Simulation summary

| Compound | Symmetry | Theory | Result |
|---|---|---|---|
| Hf$_2$Ga$_2$O$_7$ | C2/m, no. 12 | r2SCAN | unit cell volume 272.9 Å³; number of formula units Z 2 |
| Pb3CdSTe3 | R3m | r2SCAN | unit cell volume (hexagonal axes, 24 atoms) 741.8 Å³ |
| Ga$_3$In$_2$As$_5$ | R3m, no. 160 | PBEsol | unit cell volume (hexagonal axes) 747.1 Å³; number of atoms in the cell 30 |
| lutetium tantalate | P2/c, no. 13 | HSE06 | unit cell volume (Z = 2) 148.4 Å³ |
| ZnCdSSe | P3m1, no. 156 | WC | unit cell volume 93.97 Å³; number of formula units Z 1; volume per atom 23.49 Å³ |
| Na$_4$LuC$_3$O$_9$F | Cc, no. 9 | r2SCAN | unit cell volume (Z = 8) 1706 Å³; volume per atom 11.85 Å³ |
| Mg$_3$Cd$_5$S$_7$Te | Cm, no. 8 | HSE06 | unit cell volume 815.9 Å³; number of atoms in the cell 32; volume per atom 25.50 Å³ |
| lithium tetrafluoroborate | I$\bar{4}$2m, no. 121 | r2SCAN+rVV10 | unit cell volume (12 atoms) 118.6 Å³ |
| BiLaKCsTe$_4$ | P2/m, no. 10 | HSE06 | unit cell volume (8 atoms) 326.8 Å³; volume per atom 40.85 Å³ |
| AlLiCa | P$\bar{6}$2m, no. 189 | LDA | unit cell volume 212.5 Å³; number of atoms in the cell 9 |
| sodium hexafluorocobaltate(III) | P2$_1$/c, no. 14 | r2SCAN+U | unit cell volume 242.8 Å³; number of formula units Z 2; volume per atom 12.14 Å³ |
| AlNiMnNb | F$\bar{4}$3m, no. 216 | LDA | unit cell volume 204.2 Å³; number of atoms in the cell 16; volume per atom 12.76 Å³ |